| compound | symmetry | functional | isochoric molar heat capacity at 50 K [J/(mol K)] | isochoric molar heat capacity at 100 K [J/(mol K)] | isochoric molar heat capacity at 200 K [J/(mol K)] | isochoric molar heat capacity at 298 K [J/(mol K)] | isochoric molar heat capacity at 600 K [J/(mol K)] | isochoric molar heat capacity at 1000 K [J/(mol K)] |
|---|---|---|---|---|---|---|---|---|
| ordered W0.5Mo0.5Se2 | P-3m1, #164 | r2SCAN+rVV10 | 15.3 | 40.5 | 62.4 | 68.7 | 73.2 | 74.4 |